F-43m GaAs(111)B on Pnma PbBr2(001) was studied in r2SCAN+rVV10, where its work of separation equals 0.26 J/m², its shortest distance across equals 2.36 Å and its interface dipole equals 0.08 eV.

a sodium(110) [Im-3m]/thallium(0001) [P6₃/mmc] junction was studied in r2SCAN+rVV10, where its work of separation equals 0.776 J/m², its shortest distance across equals 3.09 Å and its contact potential equals -0.733 eV.

Within r2SCAN+rVV10, an YZn(100) [Pm-3m]/lead(100) [Fm-3m] junction, lattice match 2 is found to have a work of separation of 2.13 J/m², a shortest distance across of 3.36 Å and a contact potential of -0.708 eV.

a nickel monoaluminide (110) coating on zircon-type zirconium silicate (100) was studied in r2SCAN+rVV10 (remark: this method failed its lab check), where its work of separation equals 0.84 J/m², its work of adhesion (at most twice the metal's surface energy) equals 0.84 J/m² and its contact angle equals 126 degrees.

a Ti₃Se₄(10-10) [P6₃/m]/hafnium oxide (110) [Fm-3m] junction was studied in r2SCAN+rVV10 (remark: this method failed a lab check: work of separation), where its work of separation equals 1.70 J/m².

Within r2SCAN+rVV10, P63/mmc La(0001) on P-6m2 ZrTe(11-20) is found to have a work of separation of 2.06 J/m², a shortest distance across of 3.23 Å and a contact potential of -0.354 eV.

Within r2SCAN+rVV10, Fm-3m Au(110) on Pm-3m RuAl(110), fit 2 is found to have a work of separation of 3.30 J/m², a shortest distance across of 2.59 Å and a contact potential of 0.121 eV.

P6/mmm LaZn5(10-10) on P-3m1 MgBr2(0001) was studied in r2SCAN+rVV10 (remark: this method failed a lab check: work of separation), where its work of separation equals 0.256 J/m².

Ni(111) on TaN-ended TaN(0001) (ε-TaN structure) was studied in r2SCAN+rVV10, where its work of separation equals 2.77 J/m², its work of adhesion (at most twice the metal's surface energy) equals 2.77 J/m², its contact angle equals 83 degrees and its spacing equals 1.92 Å.

Within r2SCAN+rVV10, an yttrium dodecaboride (110) [Fm-3m]/magnesium sulfide (100) [Fm-3m] junction, lattice match 2 (remark: this method failed a lab check: work of separation) is found to have a work of separation of 1.05 J/m².

a NbIr(100) [P4/mmm]/niobium(110) [Im-3m] junction was studied in r2SCAN+rVV10, where its work of separation equals 5.17 J/m², its shortest distance across equals 2.59 Å and its contact potential equals -0.168 eV.

Within r2SCAN+rVV10, a dinickel silicide (001) [Pnma]/molybdenum dioxide (100) [P2₁/c] junction, lattice match 2 is found to have a work of separation of 2.01 J/m², a shortest distance across of 1.68 Å and a contact potential of 0.684 eV.

Within r2SCAN+rVV10, a tantalum carbide (100) [Fm-3m]/lead(100) [Fm-3m] junction is found to have a work of separation of 1.05 J/m², a shortest distance across of 2.83 Å and a contact potential of -0.208 eV.

Within r2SCAN+rVV10, an yttrium disilicide (11-20) [P6/mmm]/cadmium sulfide (10-10) [P6₃mc] junction (remark: this method failed a lab check: work of separation) is found to have a work of separation of 0.88 J/m².

Within r2SCAN+rVV10, a magnesium germanium arsenide (001) [I-42d]/Ba₄Sb₂O(001) [I4/mmm] junction is found to have a work of separation of 0.89 J/m², a shortest distance across of 2.62 Å and an interface dipole of 1.16 eV.

a sodium(110) coating on rock salt-type hafnium carbide (001) was studied in r2SCAN+rVV10, where its work of separation equals 0.900 J/m², its work of adhesion (at most twice the metal's surface energy) equals 0.526 J/m², its contact angle equals 0 degrees and its spacing equals 2.57 Å.